| Crystal | Space group | Functional | Result |
|---|---|---|---|
| C6H5N3 | P2_1/c | r2SCAN | conventional cell volume 633.9 Å³; number of atoms in the cell 56; volume per atom 11.32 Å³ |
| MgZrIr2Sb2 | P-4m2 | r2SCAN | volume of the conventional unit cell 248.4 Å³; number of atoms in the cell 12 |
| C4H16Cl6N2Pt | Immm | rVV10 | conventional cell volume 767.6 Å³; number of atoms in the cell 58 |
| Cr2Te3 | P6_3/mmc | r2SCAN+rVV10 | unit cell volume (10 atoms) 251.7 Å³ |
| bct Sn | I4/mmm | WC | cell volume (2 atoms) 52.31 Å³ |
| KZnCl3 | Pm-3m | SCAN+rVV10 | cell volume (5 atoms) 114.4 Å³ |
| MnVO3(SO4) | P2_1 | r2SCAN+rVV10 | unit cell volume 273.4 Å³; number of atoms in the cell 20 |
| K2CaCdBiSb | I2_12_12_1 | HSE06 | volume of the conventional unit cell (Z = 4) 862.2 Å³ |
| Sr2MgN6C6O6 | R-3 | r2SCAN | unit-cell volume (hexagonal axes, 63 atoms) 668.6 Å³ |
| ZrWMo4N6 | P3m1 | r2SCAN | cell volume (12 atoms) 124.4 Å³ |
| Cd2Y6Ga3Si | I4mm | r2SCAN | unit-cell volume (24 atoms) 566.2 Å³; volume per atom 23.59 Å³ |
| In2HfSiO7 | Cm | PBEsol | volume of the conventional unit cell (22 atoms) 297.5 Å³; volume per atom 13.52 Å³ |